r2SCAN predicts that a Sn₂TeO₇(100) slab (C222₁, #20) has a surface ionization potential (semilocal DFT) of 10.36 eV and a surface EA (semi-local DFT) of 9.08 eV. r2SCAN+rVV10 predicts that a beta-ZrNBr(0001) slab has a surface ionization potential (semilocal DFT) of 6.42 eV and a surface EA (semi-local DFT) of 4.68 eV. r2SCAN+rVV10 predicts that an InSbO₄(011) slab (P2₁/c, #14) has a surface ionization potential (semilocal DFT) of 8.08 eV and a surface EA (semi-local DFT) of 6.36 eV. r2SCAN gives the (51-2) surface of Cu4AuSc5O10 (C2/m) a surface ionization potential (semilocal DFT) of 4.80 eV and a surface EA (semi-local DFT) of 2.39 eV. r2SCAN+rVV10 gives the (001) surface of MoO3-II (P21/m) a surface ionization potential (semilocal DFT) of 8.89 eV and a surface EA (semi-local DFT) of 6.56 eV. Measurements on MoO3 (Pnma) find a surface ionisation energy of 9.5 eV and a surface electron affinity of 6.4 eV. r2SCAN+rVV10 predicts that a NbOI₂(100) slab (C2, #5) has a surface ionization potential (semilocal DFT) of 5.37 eV and a surface EA (semi-local DFT) of 4.29 eV. r2SCAN+rVV10 gives a pyrochlore Cd₂Sb₂O₇(211) slab (against: water) a surface ionization potential (semilocal DFT) of 7.15 eV and a surface EA (semi-local DFT) of 5.79 eV. r2SCAN+rVV10 predicts that a K₂HgCl₂F₂(001) slab (I4/mmm, #139) has a surface ionization potential (semilocal DFT) of 6.57 eV and a surface EA (semi-local DFT) of 3.94 eV. r2SCAN+rVV10 gives a Hg₂GeO₄(001) slab (Fddd, #70) a surface ionization potential (semilocal DFT) of 7.28 eV and a surface EA (semi-local DFT) of 5.90 eV. r2SCAN+rVV10 gives a ZnIn₂Te₄(100) slab (I4̄, #82) a surface ionization potential (semilocal DFT) of 5.73 eV and a surface EA (semi-local DFT) of 4.28 eV.